First-principles data

## monazite-type BiO₄P, iron incorporated on the bismuth sublattice
r²SCAN with HSE06 band edges results
charge-state transition level (-/2-) referenced to the VBM: 5.08 eV

## cubic O₃Y₂, hafnium incorporated on the yttrium sublattice
PBE0 results
charge-state transition level (+/0) referenced to the VBM: 5.57 eV
charge-state transition level (0/-) referenced to the VBM: 5.85 eV

## MgCd4Se5 (I-4), Mg vacancy
hybrid DFT (HSE06) results
remark: further charges may be stable
charge-state transition level (2+/0) referenced to the VBM: 0.64 eV
charge-state transition level (2+/0) under the CBM: 1.30 eV
charge-state transition level (0/2-) referenced to the VBM: 0.93 eV
charge-state transition level (0/2-) under the CBM: 1.01 eV

## 4H-CSi, boron incorporated on the carbon sublattice next to magnesium incorporated on the silicon sublattice
DFT (r2SCAN) results
remark: B_C–Mg_Si(+3) can rearrange into a lower defect; B_C–Mg_Si can rearrange into a lower defect
charge-state transition level (3+/-) referenced to the VBM: 0.26 eV

## CuSe₂Y (P2/m), magnesium incorporated on the yttrium sublattice, Wyck. 1a, frac. coords. 0 0 0
r²SCAN with HSE06 band edges results
charge-state transition level (0/-) referenced to the VBM: 0.03 eV
charge-state transition level (0/-) under the CBM: 1.58 eV

## Al₃Cl₁₂Dy (P3₁12), oxygen incorporated on the chlorine sublattice, 6c lattice site at (0.28, 0.13, 0.38) in reduced coordinates
r²SCAN+rVV10 with HSE06 band edges results
remark: 4f levels left out
charge-state transition level (+/0) referenced to the VBM: 0.47 eV
charge-state transition level (+/0) under the CBM: 5.23 eV
charge-state transition level (0/-) referenced to the VBM: 1.24 eV
charge-state transition level (0/-) under the CBM: 4.47 eV

## HfO₄Si (I4₁/amd), interstitial zinc
DD-RSH-CAM results
charge-state transition level (2+/+) referenced to the VBM: 6.56 eV
charge-state transition level (2+/+) under the CBM: 2.36 eV

## MgO, interstitial hydrogen
hybrid DFT (HSE06) results
charge-state transition level (+/-) referenced to the VBM: 4.84 eV
charge-state transition level (+/-) under the CBM: 1.70 eV